SrSc₂S₄ in Pnma, point defect Srᵢ, at the defect's most favorable μ limit / r²SCAN with HSE06 band edges (remark: further charges may be stable) / formation energy ΔEf with the Fermi level at the center of the bandgap 2.92 eV